[r2SCAN+U] tetragonal Cs₂CrSnCl₆ (cesium chromium tin chloride) (I4/mmm): density = 3.57 g/cc, energy above the convex hull of competing phases = 31 meV/atom
[PET-OMAD-S (machine-learned potential)] rhombohedral CdHgTe₂ (cadmium mercury telluride) (R3m): minimum optical phonon frequency ω_min at the Γ point (imaginary modes negative) = 15.35 cm^-1